According to HSE06, alpha-ZnP2O6 has a volume of the conventional unit cell (36 atoms) of 417.2 Å³ and a volume per atom of 11.59 Å³. At the r2SCAN+D4 level, AgXeF9 [#87] shows a volume of the conventional unit cell of 624.8 Å³, a number of atoms in the cell of 44 and a volume per atom of 14.20 Å³. At the r2SCAN level, Sr2H3(NH2) [Imm2] shows a volume of the conventional unit cell (16 atoms) of 295.7 Å³. At the r2SCAN level, SnTiBa2O6 [#225] shows a volume of the conventional unit cell of 537.8 Å³ and a number of formula units Z of 4. According to r2SCAN, Ba4Nb4O11 [P4/mmm] has a volume of the conventional unit cell of 275.5 Å³ and a number of atoms in the cell of 19. At the r2SCAN+rVV10 level, K2Te3 [Pmmn] shows a volume of the conventional unit cell of 387.2 Å³ and a number of atoms in the cell of 10. According to LDA, ReWS4 [#187] has a volume of the conventional unit cell (6 atoms) of 99.34 Å³. At the r2SCAN+rVV10 level, LiOH [#129] shows a volume of the conventional unit cell (6 atoms) of 51.00 Å³. At the PBEsol level, W3Ta2 [#123] shows a volume of the conventional unit cell of 163.4 Å³ and a number of atoms in the cell of 10. According to PET-OMAD-S (machine-learned potential), GaScN2 [#156] has a volume of the conventional unit cell of 51.07 Å³ and a number of formula units Z of 1. According to PET-MAD-S 1.6 (machine-learned potential), Zn3BeSe2S2 [#35] has a volume of the conventional unit cell of 314.7 Å³ and a number of atoms in the cell of 16. According to r2SCAN+U, TiTlF4 [#15] has a volume of the conventional unit cell (Z = 4) of 372.5 Å³. At the PBEsol level, LiPtZr3Hf3 [#146] shows a volume of the conventional unit cell (hexagonal axes, Z = 3) of 473.6 Å³. At the r2SCAN+SOC level, BaGe2Sn3 [#191] shows a volume of the conventional unit cell of 170.2 Å³ and a number of atoms in the cell of 6. At the r2SCAN level, Ga3IrTi2 [#194] shows a volume of the conventional unit cell of 182.5 Å³ and a number of atoms in the cell of 12. According to PET-OMat-S (machine-learned potential), Zr2Si5C7 [#160] has a volume of the conventional unit cell (hexagonal axes, Z = 3) of 511.3 Å³. At the r2SCAN level, AlCuYb [#189] shows a volume of the conventional unit cell (9 atoms) of 168.2 Å³ and a volume per atom of 18.69 Å³. At the r2SCAN level, EuSeO3 [Ama2] shows a volume of the conventional unit cell (20 atoms) of 300.8 Å³ and a volume per atom of 15.04 Å³. At the r2SCAN level, Co6TaZrSc4 [#139] shows a volume of the conventional unit cell of 373.5 Å³, a number of atoms in the cell of 24 and a volume per atom of 15.56 Å³. According to optB88-vdW, CsCl-type GaRh has a volume of the conventional unit cell (2 atoms) of 28.53 Å³ and a volume per atom of 14.26 Å³. At the PBEsol level, SnP2S6 [#146] shows a volume of the conventional unit cell (hexagonal axes, 27 atoms) of 619.6 Å³ and a volume per atom of 22.95 Å³. At the r2SCAN level, Mo4Cr2Nb3 [#164] shows a volume of the conventional unit cell of 138.6 Å³ and a number of formula units Z of 1. At the HSE06 level, Cu12Sb3AsS16 [#38] shows a volume of the conventional unit cell (64 atoms) of 1241 Å³. According to SevenNet-l3i5 (machine-learned potential), TaZrScO6 [#102] has a volume of the conventional unit cell of 225.7 Å³ and a number of atoms in the cell of 18. At the PET-OMAD-S (machine-learned potential) level, GaIn2N3 [#164] shows a volume of the conventional unit cell of 69.20 Å³ and a number of formula units Z of 1. According to r2SCANh, CdK2O2 [#60] has a volume of the conventional unit cell of 379.6 Å³ and a number of formula units Z of 4. According to LDA, Sn2Mn [#123] (remark: not the ground state) has a volume of the conventional unit cell (3 atoms) of 63.29 Å³. According to r2SCAN, Sr3PdZn2 [Pnma] has a volume of the conventional unit cell of 742.1 Å³, a number of atoms in the cell of 24 and a volume per atom of 30.92 Å³. According to r2SCAN+U, V4MnMg3Cu2O16 [#12] has a volume of the conventional unit cell (52 atoms) of 578.8 Å³ and a volume per atom of 11.13 Å³. According to r2SCAN, Ru2Zn2O5 [#29] has a volume of the conventional unit cell of 782.6 Å³ and a number of atoms in the cell of 72. According to r2SCAN, ScCsO2 [#166] has a volume of the conventional unit cell (hexagonal axes) of 193.7 Å³ and a number of atoms in the cell of 12. According to r2SCAN, Zn2Ti3O8 [P4332] has a volume of the conventional unit cell of 587.6 Å³ and a number of formula units Z of 4.